r2SCAN run on Pd2PtZn4 [Cmmm, #65] finished: mean Bader atomic volume of palladium = 17.4 Å3, mean Bader atomic volume of platinum = 20.7 Å3, mean Bader atomic volume of zinc = 12.9 Å3
LDA run on Cs2KInBr3Cl [Pm, #6] (remark: doubtful: it includes the strain energy of another functional's geometry) finished: mixing enthalpy with respect to P2/m Cs2KInBr4 and P2/m Cs2KInCl4 = 1.500 meV atom⁻¹